When MnSO4 (manganese(II) sulfate) (space group #63) is calculated with revTPSS, the E_f is -1.40 eV/atom. Measurements on MnSO4 (Cmcm) find a formation enthalpy of -254.6 kcal/mol (298 K, evaluated from literature data). We ran r²SCAN on Zr2Ti2BiAs (space group I4mm) and found that its E_f is -0.70 eV/atom.